crystal & space group & functional & result \\
\hline
TiCo4Rh & F-43m & DFT (r2SCAN) & interband part of Im ε(ω) at a photon energy of 3 eV 23; interband part of Im ε(ω) at a photon energy of 5 eV 7.8 \\
Ta$_2$NbV & P4/mmm & DFT (r2SCAN) & interband part of Im ε(ω) at a photon energy of 3 eV 18; interband part of Im ε(ω) at a photon energy of 5 eV 16 \\
L12 Ni$_3$Pd & Pm$\bar{3}$m & DFT (r2SCAN) & interband part of Im ε(ω) at a photon energy of 0.5 eV 42; interband part of Im ε(ω) at a photon energy of 0.75 eV 33; interband part of Im ε(ω) at a photon energy of 1 eV 31; interband part of Im ε(ω) at a photon energy of 1.25 eV 35; interband part of Im ε(ω) at a photon energy of 1.5 eV 31; interband part of Im ε(ω) at a photon energy of 2 eV 21 \\
Ca$_2$GaSi$_3$ & Fmmm & DFT (r2SCAN) & interband part of Im ε(ω) at a photon energy of 3 eV 17; interband part of Im ε(ω) at a photon energy of 5 eV 8.3 \\
ScMgZrAl & F$\bar{4}$3m & DFT (r2SCAN) & interband part of Im ε(ω) at a photon energy of 0.5 eV 45; interband part of Im ε(ω) at a photon energy of 0.75 eV 35; interband part of Im ε(ω) at a photon energy of 1 eV 36; interband part of Im ε(ω) at a photon energy of 1.25 eV 30; interband part of Im ε(ω) at a photon energy of 1.5 eV 28; interband part of Im ε(ω) at a photon energy of 2 eV 18 \\
La$_2$Ir$_4$Sn$_3$Ge & P$\bar{4}$m2 & DFT (r2SCAN) & interband part of Im ε(ω) at a photon energy of 3 eV 12; interband part of Im ε(ω) at a photon energy of 5 eV 8.8 \\
BaIrAl4 & Pmma & DFT (r2SCAN) & interband part of Im ε(ω) at a photon energy of 3 eV 13; interband part of Im ε(ω) at a photon energy of 5 eV 7.8 \\
Zr$_4$Ga$_3$ & P6/mmm & DFT (r2SCAN) & interband part of Im ε(ω) at a photon energy of 3 eV 17; interband part of Im ε(ω) at a photon energy of 5 eV 12 \\
Au5Zn & P4/mmm & DFT (r2SCAN) & interband part of Im ε(ω) at a photon energy of 0.5 eV 65; interband part of Im ε(ω) at a photon energy of 0.75 eV 40; interband part of Im ε(ω) at a photon energy of 1 eV 21; interband part of Im ε(ω) at a photon energy of 1.25 eV 8.9; interband part of Im ε(ω) at a photon energy of 1.5 eV 5.0; interband part of Im ε(ω) at a photon energy of 2 eV 2.1 \\
Pd$_4$Sn & Fdd2 & DFT (r2SCAN) & interband part of Im ε(ω) at a photon energy of 3 eV 9.8; interband part of Im ε(ω) at a photon energy of 5 eV 6.4 \\
Zr6In5Al & Immm & DFT (r2SCAN) & interband part of Im ε(ω) at a photon energy of 3 eV 16; interband part of Im ε(ω) at a photon energy of 5 eV 13 \\
SrRh2SnBi & P4/nmm & DFT (r2SCAN) & interband part of Im ε(ω) at a photon energy of 0.5 eV 65; interband part of Im ε(ω) at a photon energy of 0.75 eV 41; interband part of Im ε(ω) at a photon energy of 1 eV 34; interband part of Im ε(ω) at a photon energy of 1.25 eV 22; interband part of Im ε(ω) at a photon energy of 1.5 eV 14; interband part of Im ε(ω) at a photon energy of 2 eV 12 \\